Computed values

compound; symmetry; method; result
chalcopyrite zinc silicon diarsenide; -; HSE06; "volume of the unit cell 345.5 Å³; number of atoms in the cell 16; volume per atom 21.60 Å³"
olivine dicobalt silicate; -; BEEF-vdW; unit-cell volume (Z = 4) 305.8 Å³
NpBe2Si2; C2/m, #12; r2SCAN; "unit cell volume (10 atoms) 146.4 Å³; volume per atom 14.64 Å³"
La3InCl3; Pm-3m, #221; r2SCAN+rVV10; volume of the unit cell (Z = 1) 226.0 Å³
FrInS2; C2/c, #15; r2SCAN; "unit cell volume 581.2 Å³; number of formula units Z 4"
Cs3Ce2NpTe6; C2/m; r2SCAN+rVV10; "cell volume 1002 Å³; number of formula units Z 2; volume per atom 41.75 Å³"
bismuth cuprate; I4cm, #108; r2SCAN; cell volume V (28 atoms) 434.3 Å³
CsSbS2; P21/c; revPBE+D3; volume of the unit cell (Z = 4) 516.0 Å³
Ti2TaNbCo8; R3m; PBEsol; "unit cell volume (hexagonal axes) 433.2 Å³; number of atoms in the cell 36"
Ca2TiPbO6; Fm-3m, #225; MACE-MPA-0 (machine-learned potential); "cell volume 540.6 Å³; number of formula units Z 4"
NaNbTe2; P63/mmc, #194; r2SCAN+rVV10; unit cell volume (8 atoms) 200.9 Å³
Ag2CuFeO4; P2/m, #10; r2SCAN+U; "cell volume V 98.32 Å³; number of formula units Z 1; volume per atom 12.29 Å³"
beryllium telluride; F-43m, #216; vdW-DF3-opt2; "conventional cell volume 179.2 Å³; number of atoms in the cell 8"
cobalt gallate; Imma, #74; r2SCAN+U; volume of the conventional unit cell (Z = 4) 287.3 Å³
ilmenite-type MgSnO3; R-3; SevenNet-l3i5 (machine-learned potential); "unit cell volume (hexagonal axes) 352.2 Å³; number of atoms in the cell 30"
MgTe; Fm-3m; r2SCAN+D3(BJ); unit cell volume (Z = 4) 205.5 Å³
BeGeAsP; I212121, #24; PBE+D3; "volume of the unit cell (16 atoms) 300.8 Å³; volume per atom 18.80 Å³"
Cs2Tl2CdF6; C2/m, #12; r2SCAN; "unit cell volume 539.7 Å³; number of formula units Z 2; volume per atom 24.53 Å³"
Li3SmBi2; P-3m1, #164; r2SCAN; "unit-cell volume (Z = 1) 139.5 Å³; volume per atom 23.25 Å³"
KInCl4; I41/a, #88; PET-MAD-S 1.6 (machine-learned potential); unit cell volume (24 atoms) 725.0 Å³
Y3Mg3N5; P63/mmc, #194; HSE06; "volume of the conventional unit cell (Z = 2) 299.0 Å³; volume per atom 13.59 Å³"
BaIr; P63/mmc; PET-OMat-S (machine-learned potential); cell volume V (4 atoms) 124.0 Å³
Li3Al2; R-3m, #166; r2SCAN; "cell volume (hexagonal axes) 242.9 Å³; number of formula units Z 3; volume per atom 16.19 Å³"
2H delafossite copper aluminum dioxide; -; HSEsol; "unit-cell volume (Z = 2) 77.84 Å³; volume per atom 9.730 Å³"